First-principles data

r2SCAN gives HoPd3S4 (space group Pm-3n, #223) a unit cell volume of 295.0 Å³ and a number of formula units Z of 2.
r2SCAN predicts that Cu3Au-type NbIr3 has a unit cell volume (4 atoms) of 59.29 Å³.
r²SCAN+rVV10 gives spinel Cu2GeO4 a unit cell volume (28 atoms) of 296.0 Å³ and a volume per atom of 10.57 Å³.
r2SCAN gives LaIr2Si2 (space group I4/mmm) a unit cell volume of 176.5 Å³, a number of atoms in the cell of 10 and a volume per atom of 17.65 Å³.
N12 gives Cs2SiCl5I (space group I4mm, #107) a unit cell volume of 611.0 Å³, a number of atoms in the cell of 18 and a volume per atom of 33.95 Å³.
r2SCAN gives Al8OsW11O48 (space group P1, #1) a unit cell volume of 1036 Å³ and a number of formula units Z of 1.
PBEsol predicts that W3Nb2 (space group C2/m) has a unit cell volume (Z = 2) of 162.8 Å³.
r2SCAN predicts that KInS2 (space group R-3m, #166) has a unit cell volume (hexagonal axes, Z = 3) of 288.0 Å³.
GFN1-xTB (tight binding) gives AlB3P4 (space group Imm2, #44) (remark: doubtful: it relaxed to a cell whose proportions differ from the given one's by over 8%) a unit cell volume (Z = 2) of 306.8 Å³ and a volume per atom of 19.18 Å³.
r2SCAN gives D-type erbium sesquisulfide a unit cell volume of 691.8 Å³ and a number of atoms in the cell of 30.
PBEsol gives YScAl2 (space group P4/mmm, #123) a unit cell volume (4 atoms) of 82.98 Å³.
PET-OMat-S (machine-learned potential) gives TaAlCo3Cu (space group R3m, #160) a unit cell volume (hexagonal axes) of 224.1 Å³, a number of atoms in the cell of 18 and a volume per atom of 12.45 Å³.
r²SCAN+rVV10 gives C22H24Er2O16 (space group P-1) a unit cell volume of 606.1 Å³, a number of atoms in the cell of 64 and a volume per atom of 9.470 Å³.
r²SCAN+U predicts that NaTl2Ni2F7 (space group I4/mmm) has a unit cell volume of 350.6 Å³ and a number of atoms in the cell of 24.
vdW-DF-cx gives HgGa2SeTe3 (space group P1, #1) a unit cell volume (Z = 1) of 214.7 Å³.
r2SCAN gives Ga5In3N8 (space group P3m1, #156) a unit cell volume of 206.6 Å³ and a number of formula units Z of 1.